When La₃O₄Br in Cmcm is calculated with r2SCAN, the constant-volume heat capacity at 50 K is 49.6 J/(mol K), the constant-volume heat capacity at 100 K is 99.2 J/(mol K), the constant-volume heat capacity at 200 K is 153.6 J/(mol K), the constant-volume heat capacity at 298 K is 174.4 J/(mol K), the constant-volume heat capacity at 600 K is 192.8 J/(mol K) and the constant-volume heat capacity at 1000 K is 196.8 J/(mol K).
We ran r2SCAN on SrScB₁₂ in P4/mmm and found that its E above hull is 72 meV/atom, its cohesive energy (E_coh) is 6.11 eV atom⁻¹, its DOS at EF is 0.10 per eV per atom, its bare electronic specific heat coefficient γ is 3.2 mJ/(mol K²) and its density is 3.11 g/cm³.
We ran PBEsol+DMFT on MgTi₂N in C2/m (on the lattice of MgZr2N) and found that its γ is 10.820 mJ/(mol K²).
We ran r2SCAN on Mg₂GaSi in Amm2 and found that its E above hull is 46 meV/atom, its cohesive energy (E_coh) is 2.86 eV atom⁻¹, its DOS at EF is 0.16 per eV per atom, its bare electronic specific heat coefficient γ is 1.48 mJ/(mol K²) and its density is 3.17 g/cm³.
When Y2FePt4Si3 in P-4m2 is calculated with r2SCAN, the E above hull is 12 meV/atom, the cohesive energy (E_coh) is 6.03 eV atom⁻¹, the DOS at EF is 0.34 per eV per atom, the bare electronic specific heat coefficient γ is 8.1 mJ/(mol K²), the density is 10.59 g/cm³ and the DFT+SOC formation energy is -1.060 eV atom⁻¹.
When FeRh2Se4 in C2/m is calculated with r2SCAN, the constant-volume heat capacity at 50 K is 48.3 J/(mol K), the constant-volume heat capacity at 100 K is 113.4 J/(mol K), the constant-volume heat capacity at 200 K is 154.7 J/(mol K), the constant-volume heat capacity at 298 K is 165.2 J/(mol K), the constant-volume heat capacity at 600 K is 172.2 J/(mol K) and the constant-volume heat capacity at 1000 K is 173.6 J/(mol K).
When Sr₂Pt₃AuGe₄ in P4̄m2 is calculated with r2SCAN, the E above hull is 6 meV/atom, the cohesive energy (E_coh) is 4.73 eV atom⁻¹, the DOS at EF is 0.40 per eV per atom, the bare electronic specific heat coefficient γ is 9.5 mJ/(mol K²), the density is 10.33 g/cm³ and the DFT+SOC formation energy is -0.758 eV atom⁻¹.
We ran r2SCAN on ZrRuIrGa in F4̄3m and found that its E above hull is 0.0 meV/atom, its cohesive energy (E_coh) is 6.28 eV atom⁻¹, its DOS at EF is 0.03 per eV per atom, its bare electronic specific heat coefficient γ is 0.32 mJ/(mol K²), its density is 12.15 g/cm³ and its DFT+SOC formation energy is -0.784 eV atom⁻¹.
When PtV₂SnS₈ in P2/m is calculated with PBEsol+DMFT, the γ is 49.10 mJ/(mol K²).
We ran PBEsol on HfTi3N4 in Pmmm and found that its lowest optical-branch frequency at the BZ center (negative for an imaginary mode) is 155.0 cm^-1, its coefficient of linear expansion at room temperature averaged over the three principal axes is 6.434 ppm/°C, its Grüneisen parameter at room temperature is 1.744, its constant-pressure heat capacity at room temperature is 153.52 J/(mol K) and its S(298.15 K) is 136.48 J/(mol K).
We ran PET-OMAD-S (machine-learned potential) on L21 ZrCu₂In and found that its lowest optical-branch frequency at the BZ center (negative for an imaginary mode) is 130.6 cm^-1, its coefficient of linear expansion at room temperature averaged over the three principal axes is 14.26 ppm/°C, its Grüneisen parameter at room temperature is 2.050, its constant-pressure heat capacity at room temperature is 98.48 J/(mol K) and its S(298.15 K) is 150.72 J/(mol K).
When MgHf₆Zr in Amm2 is calculated with r2SCAN, the E above hull is 56 meV/atom, the cohesive energy (E_coh) is 5.65 eV atom⁻¹, the DOS at EF is 0.61 per eV per atom, the bare electronic specific heat coefficient γ is 11.44 mJ/(mol K²), the density is 11.03 g/cm³ and the DFT+SOC formation energy is 0.048 eV atom⁻¹.